When tetragonal ordered CaNiGe0.5Si0.5 (#99) is calculated with hybrid DFT (HSE06), the calculated band gap is 0.00 eV.
We ran mBEEF on Pb2Sn2Se2STe (Pmmm) and found that its calculated band gap is 0.00 eV.
When tetragonal Al2AuCo (#123) is calculated with DFT (r2SCAN), the calculated band gap is 0.00 eV.
We ran hybrid DFT (HSE06) on tetragonal As2Ca2Te (#139) and found that its calculated band gap is 0.00 eV.
We ran hybrid DFT (HSE06) on a statistically disordered mixed crystal of Ge0.927C0.073 (#227) and found that its calculated band gap is 0.12 eV.
When Al2B3N5 (I-4m2) (at 4 GPa) is calculated with DD-PBE0, the calculated band gap is 4.25 eV.
We ran hybrid DFT (HSE06) on La2SF4 (P42/mnm) and found that its calculated band gap is 5.17 eV.
When NaHg2GaS4 (P1) is calculated with evGW0@r²SCAN, the calculated band gap is 1.66 eV.
We ran LAK on monoclinic Cl7Nb3Se5 (#11) and found that its calculated band gap is 1.54 eV. As measured, it has a band gap of 1.49 eV (monoclinic, 300 K).
When ZrNbSi (Ima2) is calculated with rSCAN, the calculated band gap is 0.00 eV.
When tetragonal ordered Pt3In0.75Al0.25 (#123) is calculated with DFT (r2SCAN), the calculated band gap is 0.00 eV.
We ran hybrid DFT (HSE06) on monoclinic Br2Cl4K2Ta (#12) and found that its calculated band gap is 1.30 eV.
We ran HSE12 on HfNb4 (R-3m) (on the lattice of TiNb4) and found that its calculated band gap is 0.00 eV.
We ran HSE12s on monoclinic CSnTi2 (#12) and found that its calculated band gap is 0.00 eV.
When orthorhombic Cr2KO8Tb (#19) is calculated with hybrid DFT (HSE06) (remark: 4f levels left out), the calculated band gap is 4.13 eV.
We ran r²SCAN+rVV10 on monoclinic C14H18CuIN4S2 (#15) and found that its calculated band gap is 2.25 eV.
When monoclinic AcCuLaS4 (#11) is calculated with hybrid DFT (HSE06), the calculated band gap is 0.00 eV.
We ran r²SCAN0 on CuAg3Si2S2Se4 (P1) and found that its calculated band gap is 2.82 eV.
We ran hybrid DFT (HSE06) on hexagonal AsCdCs (#194) and found that its calculated band gap is 0.55 eV.
We ran DFT (PBEsol) on rhombohedral NaSbTe2Zr2 (#166) and found that its calculated band gap is 0.00 eV.
We ran DD-RSH-CAM+SOC on monoclinic CdLi2SSe2SiTe (#8) and found that its calculated band gap is 2.98 eV.
When triclinic EuNaP2S6 (#2) is calculated with DFT (r2SCAN), the calculated band gap is 0.00 eV.
When orthorhombic Nb2ReSe8W (#25) is calculated with DFT (PBEsol), the calculated band gap is 0.00 eV.
When Sn4GeS5Se5 (Cm) is calculated with HISS+SOC, the calculated band gap is 1.50 eV.